Computed values

Task: estimate the PBEsol result for Hf₂BiN (R3m).
Answer: formation energy per atom -0.95 eV/atom

Q: What does Boltzmann transport at a constant relaxation time (r²SCAN's bands fitted to HSE06's, with spin-orbit coupling) give for PdSeS (P2₁2₁2₁) (temperature: 600, bands: hse06, doping: 19)?
A: The thermopower at n = 10¹⁹ cm⁻³ and T = 600 K within the constant scattering time approximation is -407 μV/K, the m*_cond (10¹⁹ electrons/cm³, 600 K) is 0.53 mₑ, the n-type complexity factor Nv*K* at 600 K and n = 10¹⁹ cm⁻³ is 3.4, the n-type PF_max (600 K, τ = 10 fs) is 28.0 μW/(cm K²), the n-type PF_max (best axis, 600 K, τ = 10 fs) is 50.5 μW/(cm K²) and the n-type power factor anisotropy at 600 K (best-axis peak over worst-axis value at the same doping) is 5.8.

Q: What does r²SCAN + spin-orbit coupling give for hole-type charge carriers in ScPSe₂S₂ (P1̄)?
A: The thermoelectric power at 600 K and a carrier density of 1e+18 cm⁻³ is 733 μV/K, the thermoelectric power at 600 K and a carrier density of 1e+19 cm⁻³ is 535 μV/K, the thermoelectric power at 600 K and a carrier density of 1e+20 cm⁻³ is 338 μV/K and the thermoelectric power at 600 K and a carrier density of 1e+21 cm⁻³ is 148 μV/K.

Q: What does r²SCAN+rVV10 give for FrAgPaS₃ (Cmcm)?
A: The maximum spin moment within an atomic sphere is 0.95 μB.

Task: estimate the r²SCAN+SOC result for AuLiCuPSe₄ (I4̄) (uniaxial [001] strain of +1.5%, laterally clamped).
Answer: strain energy 0.959 meV per atom and applied uniaxial stress (σ > 0 for tension) 0.914 GPa

Q: What does r²SCAN+rVV10 give for KBrF (I4/mmm)?
A: The EFG Vzz (K) is 0.67 ×10²¹ V/m², the asymmetry parameter η of the K EFG tensor is 0.00, the K quadrupolar coupling magnitude is 0.982 MHz, the highest ν_NQR(K) is 0.491 MHz, the EFG Vzz (Br) is 97.8 ×10²¹ V/m² and the asymmetry parameter η of the Br EFG tensor is 0.00.

Q: What does HSE12s give for NaHgSbSe₄ (I4̄) (lattice fixed to that of NaHgSbS₄)?
A: The lowest Γ-point phonon frequency excluding acoustic modes (imaginary reported as negative) is 30.04 cm-1.

Q: What does r²SCAN+rVV10 give for Rb₄NpPu₃S₈ (R3̄m)?
A: The electron eff. mass (ab plane) is 8.8 mₑ.

Q: What does r²SCAN give for YCo₃H₂ (R3̄m)?
A: The EFG Vzz (H) is 0.48 ×10²¹ V/m², the asymmetry parameter η of the H EFG tensor is 0.58, the H quadrupolar coupling magnitude is 0.033 MHz and the highest ν_NQR(H) is 0.030 MHz.

Q: What does HSE06 give for the (121) surface plane of YScO₃ (Pnma) (outermost layer O, subsurface 2 O, O and O, from the bulk band edges)?
A: The surface electron affinity χ is 1.09 eV.

Task: estimate the perturbation theory (r²SCAN) result for CdSb₂ (I4₁22) (temperature: 300, bands: hse06, carriers: holes, doping: 19).
Answer: electronic contribution to the dielectric constant as entered in AMSET 18.4

Q: What does r²SCAN+rVV10 give for 1T-VS2 (P-3m1)?
A: The magnetic moment per atom is 0.33 μB/atom.

Task: estimate the r²SCAN+rVV10 result for NaSr₂LaS₄ (P2/m).
Answer: effective mass of electrons 0.53 mₑ

Task: estimate the HSE06 result for the (Si_La–Si_La) defect complex in hexagonal La₂O₃ (P3̄m1) (remark: the host may rearrange around Si_La–Si_La(-2)).
Answer: metastable (1-/2-) defect level above the top of the valence band 3.50 eV and metastable (1-/2-) defect level below the bottom of the conduction band 1.80 eV

Task: estimate the r²SCAN result for BaCoGa₄ (Pmma).
Answer: mean net atomic charge of Ba from Bader analysis 1.19 e, mean net atomic charge of Co from Bader analysis -0.61 e and mean net atomic charge of Ga from Bader analysis -0.15 e

Task: estimate the r²SCAN+rVV10 result for AuInSnSe3 (Cmcm).
Answer: second-order elastic constant C44 16.5 GPa, second-order elastic constant C55 22.5 GPa and second-order elastic constant C66 20.8 GPa